First-principles data

r2SCAN+U gives LiCaWF8 (I-4) a calculated band gap of 3.4 eV.

r2SCAN gives CaLa2Ag6 (P6/mmm) a bulk elastic modulus of 54 GPa.

r2SCAN predicts that manganese nickel nitride antiperovskite has an elastic shear modulus of 85 GPa and an E of 212 GPa.

r2SCAN with spin–orbit coupling predicts that holes in Sr2InGaO5 (Cmc21) has a peak τ-scaled power factor σS²/τ at room temperature of 18 ×10¹⁰ W/(m K² s), a peak τ-scaled power factor σS²/τ at 600 K of 28 ×10¹⁰ W/(m K² s) and a peak τ-scaled power factor σS²/τ at 900 K of 31 ×10¹⁰ W/(m K² s).

r2SCAN predicts that Cs2NaAs3O9 (P2_13) has a bulk elastic modulus of 16 GPa.

r2SCAN gives Mg4Ni2GaAl (P-6m2) an absolute value of the nuclear quadrupole coupling constant of aluminum of 15.6 MHz and a highest nuclear quadrupole resonance frequency of aluminum of 4.69 MHz.

r2SCAN gives In5Sb (Cmmm) an imaginary dielectric function ε2 (interband only) at 0.5 eV of 114, an imaginary dielectric function ε2 (interband only) at 0.75 eV of 83, an imaginary dielectric function ε2 (interband only) at 1 eV of 72, an imaginary dielectric function ε2 (interband only) at 1.25 eV of 60, an imaginary dielectric function ε2 (interband only) at 1.5 eV of 48 and an imaginary dielectric function ε2 (interband only) at 2 eV of 21.

r2SCAN+rVV10 gives B2TeS2 (R-3m) a mean atomic volume of 18 A^3/atom.

r2SCAN predicts that PtGaGe (F-43m) (lattice parameters set to CoGaGe values) has a mean NN distance of 2.419 angstrom and a mean bond length between the Pt site and its 8 nearest neighbours of 2.419 angstrom.

the Wannier-Mott model (on r2SCAN's masses and permittivity) gives Mg3ZnSe4 (I-42m) (remark: by the Wannier-Mott model) a calculated exciton binding energy included in the optical gap of 0.09 eV.

PBEsol predicts that BaAl2ZrO6 (I-42m) has a mean atomic volume of 11 A^3/atom.

r2SCAN predicts that KSmF4 (Pnma) has a shortest Sm–F bond length of 2.26 angstrom and a shortest K–F bond length of 2.58 angstrom.

AM05 predicts that CuAu-ordered Ga2PAs (P-4m2) has a mean atomic volume of 21 A^3/atom.

r2SCAN gives Ce3PdPt2Sn3 (P-62m) a μ0M of 0.18 T and a Fermi-level spin polarization of 41 %.

HSE06 with spin–orbit coupling gives n-type conduction in Ca6ZrS8 (Fm-3m) a thermopower at 600 K for a doping level of 1e+18 cm⁻³ of -655 μV K⁻¹, a thermopower at 600 K for a doping level of 1e+19 cm⁻³ of -457 μV K⁻¹, a thermopower at 600 K for a doping level of 1e+20 cm⁻³ of -264 μV K⁻¹ and a thermopower at 600 K for a doping level of 1e+21 cm⁻³ of -101 μV K⁻¹.

r2SCAN+rVV10 gives Ba8P3N (C222) a formation energy relative to the convex hull of 65 meV/atom, a cohesive energy of 3.66 eV atom⁻¹ and a theoretical density of 3.85 g/cm3.